Ba₃As₁₄ (space group P2₁/c); r2SCAN; G 12 GPa; Young modulus 29 GPa
NiNbGe₂ (space group P4/nmm), spins antiparallel between neighbouring (110) planes; r2SCAN; maximum site-projected spin moment 0.176 μ_B